First-principles data

ZrFe4B (P6/mmm, no. 191) by r2SCAN meta-GGA -> reflectivity (450 nm) 54 %, reflectivity (550 nm) 57 %, reflectivity (633 nm) 59 %, reflectivity (650 nm) 58 %
LaMg4Pd2 (P42/mnm) by r2SCAN meta-GGA -> shear modulus μ 25 GPa, Young's modulus E 66 GPa
rutile SnO2 (P42/mnm), In on Sn's site by HSE06 hybrid DFT (remark: shallow levels aren't counted) -> maximum stable defect charge q 1 e, lowest stable charge state -1 e
Zn2CrN3 (Cmc21, no. 36) by r2SCAN meta-GGA -> average phonon frequency of the Zn atoms 170 cm-1, average phonon frequency of the Cr atoms 341 cm-1, average phonon frequency of the N atoms 510 cm-1
Ag6AlSb (P4/mmm, no. 123) by r2SCAN meta-GGA (remark: metallic, and in good metals electrons carry most of the heat) -> bulk-to-shear modulus ratio 3.58, speed of sound (longitudinal) 3.79 km/s, S-wave velocity VS 1.71 km/s, average acoustic velocity 1.93 km/s, Debye temperature 219 K, κL,min 0.58 W/mK
NaLuS2 (R-3m), holes by r²SCAN + SOC -> maximum power factor divided by relaxation time at 300 K 11 ×10¹⁰ W/(m K² s), maximum power factor divided by relaxation time at 600 K 33 ×10¹⁰ W/(m K² s), maximum power factor divided by relaxation time at 900 K 54 ×10¹⁰ W/(m K² s)
Sc4Ge3O12 (P-1, no. 2), temperature: 300, grain: 20 by Boltzmann equation in PET-MAD, on a structure that the potential relaxed and DFT didn't -> off-diagonal fraction κOD/κL at 300 K (phonon Boltzmann transport, MLFF) 16.43 %, four-phonon scattering rate normalized to the total rate for heat-carrying phonons at 300 K (BTE with MLP force constants) 3.7 %, Λ50 at 300 K (phonon BTE, MLIP) 22.8 nm, lattice thermal conductivity κa at 300 K (Boltzmann transport, ML potential) 5.28 W/mK, MLIP-based phonon thermal conductivity in the b direction at 300 K from Boltzmann transport theory 6.02 W/mK, c-axis lattice thermal conductivity at 300 K from the Boltzmann transport equation with a machine-learned potential 4.78 W/mK
CaEuRh2In4 (Amm2, no. 38) by r2SCAN meta-GGA -> 5d orbital population per Eu atom (occupied states) 1.7, occupied Eu 5d band center relative to the Fermi level -2.89 eV, 4f orbital population per Eu atom (occupied states) 6.8, occupied Eu 4f band center relative to the Fermi level -0.36 eV, 4d orbital population per Rh atom (occupied states) 8.6, occupied Rh 4d band center relative to the Fermi level -2.08 eV